According to HSE06 fit to orders, Monte Carlo, Fe2(SO4)3 (P21/c) (transition: Curie) has a Curie point from an HSE06 fit to magnetic orderings of 26 K. Experimentally, it has a Curie temperature of 28.8 K (monoclinic, L-type ferrimagnetic ordering temperature).

At the HSE06 fit to orders, Monte Carlo level, AlVO3 (R3c) (transition: Curie) shows a Curie point from an HSE06 fit to magnetic orderings of 44 K.